Simulation summary

Within Stillinger-Weber (force field), Cd₂Hg₂ZnS₅ in R3m is found to have a lowest zone-centre optic mode frequency (negative when imaginary) of 39.32 1/cm.